DFT results

[PBE0] SrAcGaTiO6 (F-43m): unit-cell volume (Z = 4) = 480.0 Å³, volume per atom = 12.00 Å³
[PET-MAD-S 1.6 (machine-learned potential)] TaWGe2Si2 (C2/m): unit-cell volume = 176.1 Å³, number of formula units Z = 2
[r²SCAN] trigonal SrY3HfN5 (P3m1): unit-cell volume = 146.6 Å³, number of formula units Z = 1
[GGA-PBEsol] monoclinic Cu3Al5 (C2/m): unit-cell volume = 224.3 Å³, number of formula units Z = 2